First-principles data

Compound; Space group; Theory; Result
CrMnNaF6; No. 150; r²SCAN+U; "unit cell volume 348.6 Å³; number of atoms in the cell 27"
SnCuPdHf; No. 216; HSE06; volume of the unit cell (Z = 4) 273.3 Å³
LiCsH4N2; No. 6; r²SCAN; "cell volume 111.6 Å³; number of formula units Z 1"
TlTbS2; No. 166; PBEsol; volume of the unit cell (hexagonal axes, Z = 3) 301.2 Å³